| Compound | Space group | System | Functional | Remark | Result |
|---|---|---|---|---|---|
| BaSr4In5 | P4/mmm | - | DFT (r2SCAN) | - | shear modulus of elasticity 20.3 GPa; E-modulus 48.3 GPa; transverse contraction ratio 0.19; crystal density 5.07 g cm⁻³; bulk modulus (K) 26.0 GPa; Ranganathan–Ostoja-Starzewski anisotropy index 0.67 |
| Zn9Ag2Sr3 | Immm | - | DFT (r2SCAN) | - | V/N 20.2 Å^3/atom |
| manganese disilicide (111) surface | C2/m | spin-restricted | DFT (r2SCAN) | - | surface energy σ 2.06 J m-2 |
| wolframite-type MnReO4 | P2/c | - | DFT (r2SCAN) | - | ⟨μ_spin(Mn)⟩ including induced moments 4.58 μ_B; ⟨μ_spin(Re)⟩ including induced moments 0.75 μ_B |
| Zn7Cu5 | C2/m | - | DFT (r2SCAN) | - | enthalpy of formation -0.07 eV atom⁻¹ |
| lutetium(III) fluoride | Pm-3m | - | DFT (r2SCAN) | - | occupation n_5d per Lu atom 0.9; occupied Lu 5d band center relative to the valence band maximum -2.84 eV; occupation n_4f per Lu atom 14; occupied Lu 4f band center relative to the valence band maximum -0.48 eV; occupation n_2p per F atom 5.6; occupied F 2p band center relative to the valence band maximum -2.32 eV |
| SnTiBa2O6 | Fm-3m | potassium-for-barium substitution (KBa) | r²SCAN with HSE06 band edges | further charges may be stable | (0/-1) acceptor level above the valence band 0.46 eV; (0/-1) acceptor level below the conduction band 4.02 eV |
| GaZnCuSe3 | Cm | chromium-for-zinc substitution (CrZn) | r²SCAN with HSE06 band edges | - | (+1/0) donor level above the valence band 0.28 eV; (+1/0) donor level below the conduction band 0.92 eV; (0/-1) acceptor level above the valence band 1.12 eV; (0/-1) acceptor level below the conduction band 0.07 eV |